Ba15EuSc16O40 (Pm)
functional: r2SCAN meta-GGA
cell volume V: 1120 Å³
number of atoms in the cell: 72

BiP3S6 (P21/m, monoclinic)
functional: PET-MAD-S 1.6+D3(BJ) (machine-learned potential)
cell volume V: 437.5 Å³
number of formula units Z: 2

Cs4InCuAs2 (C2/m, monoclinic)
functional: PET-OMAD-S (machine-learned potential)
cell volume V: 555.3 Å³
number of atoms in the cell: 16

Sc2In2Ga3N7 (R3m, rhombohedral)
functional: r2SCAN+D3(BJ)-ATM
cell volume V (hexagonal axes): 453.6 Å³
number of atoms in the cell: 42

Cs3SeI (Pnma, orthorhombic)
functional: r2SCAN+rVV10
cell volume V: 1112 Å³
number of atoms in the cell: 20

Ta (Im-3m)
functional: r2SCAN0
cell volume V (2 atoms): 36.04 Å³
volume per atom: 18.02 Å³

MgH2OCl2 (Pnma, orthorhombic)
functional: MACE-MPA-0 (machine-learned potential)
cell volume V: 387.4 Å³
number of formula units Z: 4

BaRh2Bi2 (P21/m, monoclinic)
functional: r2SCAN+rVV10
cell volume V (10 atoms): 247.0 Å³